Within r2SCAN+rVV10 with HSE06 band edges, a film of LaInO3 (100) (Pnma) on LaSeF (10-12) (P6_3/mmc) is found to have a valence offset (film less substrate) of -1.38 eV and a conduction offset (film less substrate) of 0.52 eV. Measurements on SnO2 (P42/mnm) find a surface ionisation energy of 8.6 eV and a surface electron affinity of 4.45 eV. The (110) surface of rutile SnO2 [P42/mnm] was studied in band alignment in G0W0 (on r2SCAN's bands), where its surface ionisation energy by G0W0 at the most stable face equals 9.52 eV and its surface electron affinity by G0W0 equals 6.56 eV. Within HSE06 hybrid DFT, BaV2F6 [P-31m] is found to have a sizes of the largest moments within atomic spheres (V) of 2.29 μB. Within r2SCAN+rVV10, substitutional indium on the zinc site in CdZnS2 [#119] (1/8 substitution) is found to have a calculated widest gap near the Fermi level of 1.480 eV and a calculated gap between filled and empty levels of 0.000 eV.